## Cl1 O3 Sr1 V1 in Pnma
r2SCAN results
energy above the hull (EAH): 0.0 meV atom⁻¹
cohesive energy per atom: 5.56 eV/atom
crystal density: 3.99 g/cc

## FeMoO4Cl in P4/nmm
r2SCAN+U+rVV10 results
energy above the hull (EAH): 11 meV atom⁻¹
crystal density: 3.69 g/cc

## KCuTiSe2S in P21/m
r2SCAN results
energy above the hull (EAH): 3 meV atom⁻¹
cohesive energy per atom: 4.12 eV/atom
crystal density: 4.25 g/cc

## F8 Hg1 Li2 Mg1 in Cmmm
r2SCAN results
energy above the hull (EAH): 71 meV atom⁻¹
cohesive energy per atom: 3.42 eV/atom
crystal density: 4.69 g/cc
formation energy with SOC: -2.399 eV/atom

## Ca2 Na3 Se6 U1 in C2/m
r2SCAN+rVV10 results
energy above the hull (EAH): 0.0 meV atom⁻¹
cohesive energy per atom: 4.25 eV/atom
crystal density: 4.67 g/cc
formation energy with SOC: -1.755 eV/atom

## Ba2 K3 O6 Os1 in C2/m
r2SCAN results
energy above the hull (EAH): 35 meV atom⁻¹
cohesive energy per atom: 4.57 eV/atom
crystal density: 5.29 g/cc
formation energy with SOC: -1.923 eV/atom

## Mg(NO3)2 in Pca21
r2SCAN results
energy above the hull (EAH): 7 meV atom⁻¹
cohesive energy per atom: 4.08 eV/atom
crystal density: 2.36 g/cc
lab value: Mg(NO3)2 (cubic, Pa-3): density 2.3 g/cm³ (298 K)

## KHgI3 in Pna21
r2SCAN+rVV10 results
energy above the hull (EAH): 1 meV atom⁻¹
cohesive energy per atom: 2.08 eV/atom
crystal density: 5.08 g/cc
formation energy with SOC: -0.875 eV/atom

## C30H22N2S6 in P-1
r2SCAN+rVV10 results
energy above the hull (EAH): 162 meV atom⁻¹
cohesive energy per atom: 5.17 eV/atom
crystal density: 1.62 g/cc

## C21H18O in P-1
r2SCAN+rVV10 results
energy above the hull (EAH): 158 meV atom⁻¹
cohesive energy per atom: 5.22 eV/atom
crystal density: 1.31 g/cc

## I6 Li2 Pa1 in P-31c
r2SCAN+rVV10 results
energy above the hull (EAH): 0.0 meV atom⁻¹
cohesive energy per atom: 3.36 eV/atom
crystal density: 5.09 g/cc
formation energy with SOC: -1.251 eV/atom

## C14H9ClN4O2 in P2_1
r2SCAN+rVV10 results
energy above the hull (EAH): 420 meV atom⁻¹
cohesive energy per atom: 5.14 eV/atom
crystal density: 1.58 g/cc